First-principles data

We ran r²SCAN on PbAlBHfSe6 [R3] and found that its average ε∞ is 8.188 and its long-wavelength refractive index n∞ averaged over polarisation directions is 2.861.
We ran r²SCAN on Al3BP3As [Pmm2, #25] (under biaxial strain of +0.75% in the (001) plane) (remark: doubtful) and found that its average ε∞ is 8.547 and its long-wavelength refractive index n∞ averaged over polarisation directions is 2.924.
When GaAl6Sb7 [R3m] is calculated with PBEsol (remark: doubtful), the average ε∞ is 12.74, the average κL at 300 K is 29.84 W m-1 K-1, the in-plane (⊥ c) lattice thermal conductivity at 300 K is 31.73 W m-1 K-1, the c-axis κ_lat at 300 K is 26.07 W m-1 K-1, the average κL at 300 K (isotopically pure) is 30.37 W m-1 K-1 and the long-wavelength refractive index n∞ averaged over polarisation directions is 3.569.
We ran PBEsol on Al6P4SbAs [C222] (remark: doubtful) and found that its average ε∞ is 9.254 and its long-wavelength refractive index n∞ averaged over polarisation directions is 3.042.
When Fr2Cs2CuBr3 (francium cesium copper bromide) [Cmmm, #65] is calculated with PBEsol, the average ε∞ is 3.185 and the long-wavelength refractive index n∞ averaged over polarisation directions is 1.785.
We ran HLE16 on SrCaMgAsSb [Cmc21, #36] and found that its average ε∞ is 7.756 and its long-wavelength refractive index n∞ averaged over polarisation directions is 2.785.
When KRbLaYTe4 [P2/m] is calculated with EV93, the average ε∞ is 5.778 and the long-wavelength refractive index n∞ averaged over polarisation directions is 2.404.
We ran r²SCAN on KCaAs [P4/nmm] and found that its average ε∞ is 5.186 and its long-wavelength refractive index n∞ averaged over polarisation directions is 2.277.